Computed values

Crystal, Symmetry, Functional, Remark, Result
ScGaMoO6, P42nm, DFT (r2SCAN), signs depend on the cell's orientation, Pockels tensor component r33 (electronic part) 0.90 pm/V; Pockels tensor component r13 (electronic part) 0.67 pm/V; Pockels tensor component r51 (electronic part) 0.63 pm/V
orthorhombic BiGaS3, Ama2, r2SCAN and r2SCAN+rVV10, signs depend on the cell's orientation, Pockels tensor component r23 (electronic part) -1.83 pm/V; Pockels tensor component r42 (electronic part) -1.39 pm/V; Pockels tensor component r51 (electronic part) -0.97 pm/V; Pockels tensor component r33 (electronic part) 0.68 pm/V; Pockels tensor component r13 (electronic part) -0.89 pm/V
cubic RhSbTe, P2_13, DFT (r2SCAN), signs depend on the cell's orientation, Pockels tensor component r41 (electronic part) 0.46 pm/V
orthorhombic Ba2Bi2Sr, Cmc2_1, r2SCAN and r2SCAN+rVV10, signs depend on the cell's orientation, Pockels tensor component r23 (electronic part) 2.26 pm/V; Pockels tensor component r42 (electronic part) 2.23 pm/V; Pockels tensor component r13 (electronic part) -0.50 pm/V; Pockels tensor component r51 (electronic part) -0.50 pm/V; Pockels tensor component r33 (electronic part) -0.98 pm/V
orthorhombic ClO4PbRe, Pmn2_1, DFT (r2SCAN), signs depend on the cell's orientation, Pockels tensor component r51 (electronic part) 0.58 pm/V; Pockels tensor component r33 (electronic part) 0.10 pm/V; Pockels tensor component r42 (electronic part) 0.18 pm/V; Pockels tensor component r23 (electronic part) 0.17 pm/V; Pockels tensor component r13 (electronic part) 0.54 pm/V
Li2Ga2GeS6, Fdd2, DFT (r2SCAN), signs depend on the cell's orientation, Pockels tensor component r51 (electronic part) -1.77 pm/V; Pockels tensor component r33 (electronic part) 0.44 pm/V; Pockels tensor component r13 (electronic part) -1.67 pm/V; Pockels tensor component r23 (electronic part) 0.67 pm/V; Pockels tensor component r42 (electronic part) 0.71 pm/V
tetragonal Ca2O20Si8Th, I422, DFT (r2SCAN), signs depend on the cell's orientation, Pockels tensor component r41 (electronic part) 0.00 pm/V
tetragonal Se4SnZn2, I-42m, r2SCAN and r2SCAN+rVV10, signs depend on the cell's orientation, Pockels tensor component r63 (electronic part) 4.17 pm/V; Pockels tensor component r41 (electronic part) 4.05 pm/V
CdAsP, I212121, DFT (r2SCAN), signs depend on the cell's orientation, Pockels tensor component r63 (electronic part) 0.17 pm/V; Pockels tensor component r41 (electronic part) 0.19 pm/V; Pockels tensor component r52 (electronic part) 0.15 pm/V
monoclinic AsBePSi, Cc, DFT (r2SCAN), signs depend on the cell's orientation, Pockels tensor component r23 (electronic part) -1.09 pm/V; Pockels tensor component r13 (electronic part) 1.09 pm/V; Pockels tensor component r42 (electronic part) -1.07 pm/V; Pockels tensor component r51 (electronic part) 1.07 pm/V; Pockels tensor component r11 (electronic part) -0.42 pm/V; Pockels tensor component r53 (electronic part) 0.07 pm/V
Ba3B6O11(OH)2, Pc, DFT (r2SCAN), signs depend on the cell's orientation, Pockels tensor component r31 (electronic part) -0.19 pm/V; Pockels tensor component r53 (electronic part) -0.19 pm/V; Pockels tensor component r33 (electronic part) -0.21 pm/V; Pockels tensor component r42 (electronic part) 0.04 pm/V; Pockels tensor component r21 (electronic part) 0.10 pm/V; Pockels tensor component r11 (electronic part) 0.29 pm/V
half-Heusler CoSnV, F-43m, DFT (r2SCAN), signs depend on the cell's orientation, Pockels tensor component r41 (electronic part) -1.13 pm/V
wurtzite beryllium selenide, P6_3mc, DFT (r2SCAN), signs depend on the cell's orientation, Pockels tensor component r33 (electronic part) -0.69 pm/V; Pockels tensor component r51 (electronic part) 0.18 pm/V
rhombohedral Na3VO4·3H2O, R3, DFT (r2SCAN), signs depend on the cell's orientation, Pockels tensor component r22 (electronic part) -1.05 pm/V; Pockels tensor component r33 (electronic part) -0.86 pm/V; Pockels tensor component r11 (electronic part) -0.25 pm/V; Pockels tensor component r51 (electronic part) 0.55 pm/V; Pockels tensor component r41 (electronic part) 0.00 pm/V; Pockels tensor component r13 (electronic part) 0.57 pm/V
orthorhombic AlGaS5Sr2, Cmc2_1, DFT (r2SCAN), signs depend on the cell's orientation, Pockels tensor component r13 (electronic part) 0.76 pm/V; Pockels tensor component r51 (electronic part) 0.79 pm/V; Pockels tensor component r42 (electronic part) -0.11 pm/V; Pockels tensor component r23 (electronic part) -0.11 pm/V; Pockels tensor component r33 (electronic part) 0.39 pm/V
monoclinic Ca2LaO6Sb, Pc, DFT (r2SCAN), signs depend on the cell's orientation, Pockels tensor component r23 (electronic part) -0.49 pm/V; Pockels tensor component r51 (electronic part) 0.49 pm/V; Pockels tensor component r42 (electronic part) -0.50 pm/V; Pockels tensor component r13 (electronic part) 0.47 pm/V; Pockels tensor component r11 (electronic part) -0.20 pm/V; Pockels tensor component r31 (electronic part) 0.20 pm/V